Simulation summary

Compound, Symmetry, Functional, Result
CdHgSSe, P3m1, PET-OMAD-S+D3(BJ) (machine-learned potential), conventional cell volume 103.5 Å³; number of formula units Z 1
Sc4PAsBi2, P2/m, SevenNet-0 (machine-learned potential), conventional cell volume 186.4 Å³; number of formula units Z 1
alpha-SnO, P4/nmm, rev-vdW-DF2, conventional cell volume 71.65 Å³; number of atoms in the cell 4
K2NbP2, Ibam, PBEsol, conventional cell volume (Z = 4) 583.8 Å³
Ti2Rh5As, Pbam, r²SCAN, conventional cell volume 224.5 Å³; number of formula units Z 2
Sr2HfNbO6, I4/m, LDA, conventional cell volume (Z = 2) 257.1 Å³; volume per atom 12.86 Å³
UTeI, Pmmn, r²SCAN+rVV10, conventional cell volume (6 atoms) 247.0 Å³
MnCuSb2, P-3m1, r²SCAN, conventional cell volume 80.88 Å³; number of formula units Z 1; volume per atom 20.22 Å³